First-principles data

Q: What does vdW-DF3-opt1 give for Ba2SrGaO (No. 123)?
A: The conventional cell volume is 146.8 Å³, the number of atoms in the cell is 5 and the volume per atom is 29.36 Å³.

Task: estimate the r2SCAN result for HfZrPdN (No. 63).
Answer: conventional cell volume 243.2 Å³, number of atoms in the cell 16 and volume per atom 15.20 Å³

Task: estimate the PBE result for silicon carbide (No. 44).
Answer: conventional cell volume 91.51 Å³, number of formula units Z 4 and volume per atom 11.44 Å³

Q: What does r2SCAN+U give for nickel orthotellurate (No. 1)?
A: The conventional cell volume (40 atoms) is 425.2 Å³.

Task: estimate the r2SCAN result for V2Pd3 (No. 139).
Answer: conventional cell volume 140.8 Å³ and number of atoms in the cell 10

Q: What does r2SCAN give for RbBe2(BO3)F2 (R32)?
A: The conventional cell volume (hexagonal axes) is 337.2 Å³ and the number of atoms in the cell is 27.

Task: estimate the PBEsol result for cubic perovskite lithium barium hydride.
Answer: conventional cell volume 61.48 Å³, number of formula units Z 1 and volume per atom 12.29 Å³

Task: estimate the rVV10 result for C8H2Cl4O4 (No. 12).
Answer: conventional cell volume (Z = 2) 504.0 Å³ and volume per atom 14.00 Å³

Q: What does r2SCAN+U give for lanthanum nickel manganite (No. 150)?
A: The conventional cell volume (20 atoms) is 239.8 Å³.

Task: estimate the PET-MAD-S 1.6 (machine-learned potential) result for PoSe (No. 123).
Answer: conventional cell volume (Z = 1) 59.37 Å³

Q: What does PBE give for BaCuF4 (No. 36)?
A: The conventional cell volume (Z = 4) is 366.0 Å³ and the volume per atom is 15.25 Å³.

Task: estimate the r2SCAN+U+rVV10 result for Cu14MgO16 (P-1).
Answer: conventional cell volume (31 atoms) 312.2 Å³

Task: estimate the PBE result for Ag2TeS (No. 29).
Answer: conventional cell volume 387.5 Å³ and number of formula units Z 4

Task: estimate the PBE result for YRe4B4 (P42/n).
Answer: conventional cell volume (18 atoms) 233.1 Å³ and volume per atom 12.95 Å³

Task: estimate the SevenNet-l3i5 (machine-learned potential) result for Mo4MnFeB4 (No. 83).
Answer: conventional cell volume 105.4 Å³ and number of formula units Z 1

Task: estimate the r2SCAN result for thorium(IV) phosphide (No. 220).
Answer: conventional cell volume (28 atoms) 652.7 Å³

Task: estimate the PBEsol result for TaNO (C2/m).
Answer: conventional cell volume 322.2 Å³ and number of formula units Z 8

Task: estimate the MACE-MPA-0 (machine-learned potential) result for Rh4PtNi (No. 6).
Answer: conventional cell volume 167.2 Å³, number of atoms in the cell 12 and volume per atom 13.93 Å³

Task: estimate the r2SCAN result for Co4Ni5 (No. 139).
Answer: conventional cell volume 190.8 Å³ and number of formula units Z 2

Task: estimate the r2SCAN result for A15 Ti3Hg (No. 223).
Answer: conventional cell volume 138.7 Å³ and number of atoms in the cell 8

Q: What does r2SCAN give for CuInGaO4 (P21/m)?
A: The conventional cell volume (Z = 2) is 161.4 Å³.

Task: estimate the r2SCAN result for TiV6Ge (No. 200).
Answer: conventional cell volume 109.8 Å³, number of formula units Z 1 and volume per atom 13.72 Å³

Task: estimate the PET-OMAD-S (machine-learned potential) result for Cs2TlInF6 (No. 225).
Answer: conventional cell volume 836.5 Å³ and number of atoms in the cell 40

Q: What does r2SCAN give for zinc-blende indium antimonide?
A: The conventional cell volume is 281.9 Å³, the number of formula units Z is 4 and the volume per atom is 35.23 Å³.